DFT results

TiCrMn2 (P4/mmm) | DFT-r2SCAN | K0 78 GPa
C10H11BrO3 (Cc) | r2SCAN+rVV10 | K0 13 GPa
CoTe2 (P-3m1) | r2SCAN+rVV10 | K0 54 GPa
Co4ZnGaN2 (P-6m2) | DFT-r2SCAN | K0 204 GPa
ordered AgInS0.5Se1.5 (C2) | PET-OMAD-S (machine-learned potential) | K0 49 GPa
epsilon-Zn(OH)2 | r2SCAN+rVV10 | K0 50 GPa
BaSrPtGa (R3m) | DFT-PBEsol | K0 20 GPa
Ga2SiSe (I-42d) | DFT-r2SCAN | K0 64 GPa
TiO2 (P3121) | DFT-r2SCAN | K0 7 GPa; vs experiment: TiO2 (rutile, P42/mnm): bulk modulus 211 GPa
Fe3Al2Ge (P63/mmc) | r2SCAN+rVV10 | K0 147 GPa
SrY4Mg5 (P4/mmm) | DFT-r2SCAN | K0 38 GPa
AgCu5 (P2/m) | DFT-PBEsol | K0 156 GPa